First-principles data

ErAgPb (P$\bar{6}$2m), negative charge carriers (e⁻) by r2SCAN+SOC (remark: The undoped crystal's own electrons and holes change the coefficient by 10 μV/K or more up to 10²⁰ per cm³ at 300 K, up to 10²¹ at 600 K and up to 10²¹ at 900 K, and the second set's often at heavier doping and lower temperature too. Those values hang on the overlap, and on giving electrons and holes the same relaxation time. r2SCAN can close a real gap. In the DFT code and without spin-orbit coupling, HSE06 gives these bands no gap) => thermopower at 900 K for a doping level of 1e+18 cm⁻³ -4 uV/K, thermopower at 900 K for a doping level of 1e+19 cm⁻³ -4 uV/K, thermopower at 900 K for a doping level of 1e+20 cm⁻³ -9 uV/K, thermopower at 900 K for a doping level of 1e+21 cm⁻³ -27 uV/K
Mg$_2$BN$_2$Br (C2/c), negative charge carriers (e⁻) by r2SCAN+SOC => thermopower at 900 K for a doping level of 1e+18 cm⁻³ -503 uV/K, thermopower at 900 K for a doping level of 1e+19 cm⁻³ -307 uV/K, thermopower at 900 K for a doping level of 1e+20 cm⁻³ -132 uV/K
orthorhombic LaTaO$_4$, hole carriers by HSE06+SOC => thermopower at 900 K for a doping level of 1e+18 cm⁻³ 840 uV/K, thermopower at 900 K for a doping level of 1e+19 cm⁻³ 642 uV/K, thermopower at 900 K for a doping level of 1e+20 cm⁻³ 444 uV/K, thermopower at 900 K for a doping level of 1e+21 cm⁻³ 247 uV/K
ordered CdTe$_{0.5}$S$_{0.5}$ (R3m), negative charge carriers (e⁻) by HSE06+SOC => thermopower at 900 K for a doping level of 1e+18 cm⁻³ -312 uV/K, thermopower at 900 K for a doping level of 1e+19 cm⁻³ -205 uV/K, thermopower at 900 K for a doping level of 1e+20 cm⁻³ -76 uV/K
BaZn$_3$V$_2$O$_8$(OH)$_2$ (R$\bar{3}$m), hole carriers by HSE06+SOC => thermopower at 900 K for a doping level of 1e+18 cm⁻³ 806 uV/K, thermopower at 900 K for a doping level of 1e+19 cm⁻³ 608 uV/K, thermopower at 900 K for a doping level of 1e+20 cm⁻³ 410 uV/K, thermopower at 900 K for a doping level of 1e+21 cm⁻³ 214 uV/K
K3BP2 (C2/c), electrons by r2SCAN+SOC => thermopower at 900 K for a doping level of 1e+18 cm⁻³ -678 uV/K, thermopower at 900 K for a doping level of 1e+19 cm⁻³ -480 uV/K, thermopower at 900 K for a doping level of 1e+20 cm⁻³ -284 uV/K
AgCuHgGeS$_4$ (I$\bar{4}$), hole carriers by r2SCAN+SOC (remark: The undoped crystal's own electrons and holes change the coefficient by 10 μV/K or more up to 10¹⁸ per cm³ at 300 K, up to 10¹⁹ at 600 K and up to 10²⁰ at 900 K, and the second set's often at heavier doping and lower temperature too. Those values, of which some even have their sign reversed, hang on the gap, and on giving electrons and holes the same relaxation time. r2SCAN usually makes a gap too narrow. HSE06 gives these bands a gap of 1.03 eV) => thermopower at 900 K for a doping level of 1e+18 cm⁻³ -110 uV/K, thermopower at 900 K for a doping level of 1e+19 cm⁻³ -22 uV/K, thermopower at 900 K for a doping level of 1e+20 cm⁻³ 326 uV/K, thermopower at 900 K for a doping level of 1e+21 cm⁻³ 188 uV/K
BaSr$_3$Bi$_2$O (I4mm), hole carriers by r2SCAN+SOC (remark: The undoped crystal's own electrons and holes change the coefficient by 10 μV/K or more up to 10¹⁹ per cm³ at 900 K, and the second set's often at heavier doping and lower temperature too. Those values hang on the gap, and on giving electrons and holes the same relaxation time. r2SCAN usually makes a gap too narrow. HSE06 gives these bands a gap of 0.68 eV) => thermopower at 900 K for a doping level of 1e+18 cm⁻³ 191 uV/K, thermopower at 900 K for a doping level of 1e+19 cm⁻³ 311 uV/K, thermopower at 900 K for a doping level of 1e+20 cm⁻³ 143 uV/K, thermopower at 900 K for a doping level of 1e+21 cm⁻³ 58 uV/K
La$_3$CuSiSe$_7$ (P6$_3$), negative charge carriers (e⁻) by HSE06+SOC => thermopower at 900 K for a doping level of 1e+18 cm⁻³ -620 uV/K, thermopower at 900 K for a doping level of 1e+19 cm⁻³ -422 uV/K, thermopower at 900 K for a doping level of 1e+20 cm⁻³ -226 uV/K, thermopower at 900 K for a doping level of 1e+21 cm⁻³ -43 uV/K
rock-salt YAs (Fm$\bar{3}$m), negative charge carriers (e⁻) by r2SCAN+SOC (remark: The undoped crystal's own electrons and holes change the coefficient by 10 μV/K or more up to 10²⁰ per cm³ at 300 K, up to 10²⁰ at 600 K and up to 10²¹ at 900 K, and the second set's often at heavier doping and lower temperature too. Those values hang on the overlap, and on giving electrons and holes the same relaxation time. r2SCAN can close a real gap. HSE06 gives these bands no gap) => thermopower at 900 K for a doping level of 1e+18 cm⁻³ -23 uV/K, thermopower at 900 K for a doping level of 1e+19 cm⁻³ -23 uV/K, thermopower at 900 K for a doping level of 1e+20 cm⁻³ -28 uV/K, thermopower at 900 K for a doping level of 1e+21 cm⁻³ -43 uV/K
Bi$_2$MgSe$_4$ (R$\bar{3}$m), hole carriers by HSE06+SOC => thermopower at 900 K for a doping level of 1e+18 cm⁻³ 46 uV/K, thermopower at 900 K for a doping level of 1e+19 cm⁻³ 331 uV/K, thermopower at 900 K for a doping level of 1e+20 cm⁻³ 179 uV/K
CsPb(CO$_3$)F (P$\bar{6}$m2), negative charge carriers (e⁻) by HSE06+SOC => thermopower at 900 K for a doping level of 1e+18 cm⁻³ -682 uV/K, thermopower at 900 K for a doping level of 1e+19 cm⁻³ -484 uV/K, thermopower at 900 K for a doping level of 1e+20 cm⁻³ -290 uV/K, thermopower at 900 K for a doping level of 1e+21 cm⁻³ -129 uV/K
C$_{14}$H$_{16}$N$_2$O$_8$Zn (P$\bar{1}$), hole carriers by r2SCAN+SOC => thermopower at 900 K for a doping level of 1e+18 cm⁻³ 744 uV/K, thermopower at 900 K for a doping level of 1e+19 cm⁻³ 545 uV/K, thermopower at 900 K for a doping level of 1e+20 cm⁻³ 346 uV/K, thermopower at 900 K for a doping level of 1e+21 cm⁻³ 143 uV/K
ZnTiN2 (I-42d), electrons by r2SCAN+SOC => thermopower at 900 K for a doping level of 1e+18 cm⁻³ -599 uV/K, thermopower at 900 K for a doping level of 1e+19 cm⁻³ -401 uV/K, thermopower at 900 K for a doping level of 1e+20 cm⁻³ -211 uV/K, thermopower at 900 K for a doping level of 1e+21 cm⁻³ -69 uV/K
TaNiP (Pnma), hole carriers by r2SCAN+SOC (remark: The undoped crystal's own electrons and holes change the coefficient by 10 μV/K or more up to 10²¹ per cm³ at 300 K, up to 10²¹ at 600 K and up to 10²¹ at 900 K, and the second set's often at heavier doping and lower temperature too. Those values hang on the overlap, and on giving electrons and holes the same relaxation time. r2SCAN can close a real gap. HSE06 gives these bands no gap) => thermopower at 900 K for a doping level of 1e+18 cm⁻³ 5 uV/K, thermopower at 900 K for a doping level of 1e+19 cm⁻³ 5 uV/K, thermopower at 900 K for a doping level of 1e+20 cm⁻³ 9 uV/K, thermopower at 900 K for a doping level of 1e+21 cm⁻³ 41 uV/K
LaInGeS$_4$ (P2$_1$), negative charge carriers (e⁻) by r2SCAN+SOC => thermopower at 900 K for a doping level of 1e+18 cm⁻³ -687 uV/K, thermopower at 900 K for a doping level of 1e+19 cm⁻³ -489 uV/K, thermopower at 900 K for a doping level of 1e+20 cm⁻³ -291 uV/K, thermopower at 900 K for a doping level of 1e+21 cm⁻³ -98 uV/K
Ba$_2$ZnAsN (P2$_1$/m), negative charge carriers (e⁻) by r2SCAN+SOC (remark: The undoped crystal's own electrons and holes change the coefficient by 10 μV/K or more up to 10¹⁹ per cm³ at 900 K, and the second set's often at heavier doping and lower temperature too. Those values hang on the gap, and on giving electrons and holes the same relaxation time. r2SCAN usually makes a gap too narrow. HSE06 gives these bands a gap of 1.31 eV) => thermopower at 900 K for a doping level of 1e+18 cm⁻³ -154 uV/K, thermopower at 900 K for a doping level of 1e+19 cm⁻³ -496 uV/K, thermopower at 900 K for a doping level of 1e+20 cm⁻³ -317 uV/K, thermopower at 900 K for a doping level of 1e+21 cm⁻³ -129 uV/K
Ba$_2$P$_7$Cl (P2$_1$/m), hole carriers by HSE06+SOC => thermopower at 900 K for a doping level of 1e+18 cm⁻³ 677 uV/K, thermopower at 900 K for a doping level of 1e+19 cm⁻³ 479 uV/K, thermopower at 900 K for a doping level of 1e+20 cm⁻³ 283 uV/K, thermopower at 900 K for a doping level of 1e+21 cm⁻³ 94 uV/K
Ba$_2$InGaO$_5$ (Imma), hole carriers by HSE06+SOC => thermopower at 900 K for a doping level of 1e+18 cm⁻³ 621 uV/K, thermopower at 900 K for a doping level of 1e+19 cm⁻³ 423 uV/K, thermopower at 900 K for a doping level of 1e+20 cm⁻³ 225 uV/K, thermopower at 900 K for a doping level of 1e+21 cm⁻³ 49 uV/K
USb$_2$O$_6$ (C2/m), negative charge carriers (e⁻) by HSE06+SOC (remark: The electrons are so heavy that they may hop rather than move in bands, which the calculation assumes) => thermopower at 900 K for a doping level of 1e+18 cm⁻³ -864 uV/K, thermopower at 900 K for a doping level of 1e+19 cm⁻³ -665 uV/K, thermopower at 900 K for a doping level of 1e+20 cm⁻³ -466 uV/K, thermopower at 900 K for a doping level of 1e+21 cm⁻³ -266 uV/K
Ba$_2$Mg$_2$As$_3$ (C2/m), negative charge carriers (e⁻) by r2SCAN+SOC (remark: The undoped crystal's own electrons and holes change the coefficient by 10 μV/K or more up to 10¹⁸ per cm³ at 600 K and up to 10¹⁹ at 900 K, and the second set's often at heavier doping and lower temperature too. Those values hang on the gap, and on giving electrons and holes the same relaxation time. r2SCAN usually makes a gap too narrow) => thermopower at 900 K for a doping level of 1e+19 cm⁻³ -301 uV/K, thermopower at 900 K for a doping level of 1e+20 cm⁻³ -232 uV/K, thermopower at 900 K for a doping level of 1e+21 cm⁻³ -68 uV/K
Zn$_3$GaRhO$_6$ (R3m), negative charge carriers (e⁻) by HSE06+SOC => thermopower at 900 K for a doping level of 1e+18 cm⁻³ -502 uV/K, thermopower at 900 K for a doping level of 1e+19 cm⁻³ -306 uV/K, thermopower at 900 K for a doping level of 1e+20 cm⁻³ -129 uV/K
RbAlO2 (Fd-3m), electrons by HSE06+SOC => thermopower at 900 K for a doping level of 1e+18 cm⁻³ -516 uV/K, thermopower at 900 K for a doping level of 1e+19 cm⁻³ -319 uV/K, thermopower at 900 K for a doping level of 1e+20 cm⁻³ -141 uV/K
Mg$_3$Si$_4$O$_{10}$(OH)$_2$ (P$\bar{1}$), hole carriers by r2SCAN+SOC (remark: The holes are so heavy that they may hop rather than move in bands, which the calculation assumes) => thermopower at 900 K for a doping level of 1e+18 cm⁻³ 871 uV/K, thermopower at 900 K for a doping level of 1e+19 cm⁻³ 672 uV/K, thermopower at 900 K for a doping level of 1e+20 cm⁻³ 474 uV/K, thermopower at 900 K for a doping level of 1e+21 cm⁻³ 276 uV/K
BaInGeF (P4/nmm), electrons by r2SCAN+SOC (remark: The undoped crystal's own electrons and holes change the coefficient by 10 μV/K or more up to 10²⁰ per cm³ at 300 K, up to 10²⁰ at 600 K and up to 10²¹ at 900 K, and the second set's often at heavier doping and lower temperature too. Those values, of which some even have their sign reversed, hang on the overlap, and on giving electrons and holes the same relaxation time. r2SCAN can close a real gap. HSE06 gives these bands no gap) => thermopower at 900 K for a doping level of 1e+18 cm⁻³ 14 uV/K, thermopower at 900 K for a doping level of 1e+19 cm⁻³ 14 uV/K, thermopower at 900 K for a doping level of 1e+20 cm⁻³ 12 uV/K
theta-Al2O3 (C2/m), electrons by r2SCAN+SOC => thermopower at 900 K for a doping level of 1e+18 cm⁻³ -518 uV/K, thermopower at 900 K for a doping level of 1e+19 cm⁻³ -322 uV/K, thermopower at 900 K for a doping level of 1e+20 cm⁻³ -143 uV/K
NaLiS (P4/nmm), hole carriers by HSE06+SOC => thermopower at 900 K for a doping level of 1e+18 cm⁻³ 802 uV/K, thermopower at 900 K for a doping level of 1e+19 cm⁻³ 603 uV/K, thermopower at 900 K for a doping level of 1e+20 cm⁻³ 405 uV/K, thermopower at 900 K for a doping level of 1e+21 cm⁻³ 212 uV/K
InRhO$_3$ (Pnma), negative charge carriers (e⁻) by HSE06+SOC => thermopower at 900 K for a doping level of 1e+18 cm⁻³ -582 uV/K, thermopower at 900 K for a doping level of 1e+19 cm⁻³ -388 uV/K, thermopower at 900 K for a doping level of 1e+20 cm⁻³ -222 uV/K, thermopower at 900 K for a doping level of 1e+21 cm⁻³ -138 uV/K
Zr3SiO8 (I-42m), electrons by r2SCAN+SOC => thermopower at 900 K for a doping level of 1e+18 cm⁻³ -848 uV/K, thermopower at 900 K for a doping level of 1e+19 cm⁻³ -650 uV/K, thermopower at 900 K for a doping level of 1e+20 cm⁻³ -452 uV/K, thermopower at 900 K for a doping level of 1e+21 cm⁻³ -257 uV/K
InGaO$_3$ (R$\bar{3}$), hole carriers by HSE06+SOC => thermopower at 900 K for a doping level of 1e+18 cm⁻³ 894 uV/K, thermopower at 900 K for a doping level of 1e+19 cm⁻³ 696 uV/K, thermopower at 900 K for a doping level of 1e+20 cm⁻³ 497 uV/K, thermopower at 900 K for a doping level of 1e+21 cm⁻³ 301 uV/K
Li4MoO5 (P-1), holes by HSE06+SOC => thermopower at 900 K for a doping level of 1e+18 cm⁻³ 847 uV/K, thermopower at 900 K for a doping level of 1e+19 cm⁻³ 649 uV/K, thermopower at 900 K for a doping level of 1e+20 cm⁻³ 450 uV/K, thermopower at 900 K for a doping level of 1e+21 cm⁻³ 252 uV/K
SrCa$_2$Te$_3$ (P$\bar{3}$m1), negative charge carriers (e⁻) by HSE06+SOC => thermopower at 900 K for a doping level of 1e+18 cm⁻³ -621 uV/K, thermopower at 900 K for a doping level of 1e+19 cm⁻³ -424 uV/K, thermopower at 900 K for a doping level of 1e+20 cm⁻³ -232 uV/K, thermopower at 900 K for a doping level of 1e+21 cm⁻³ -78 uV/K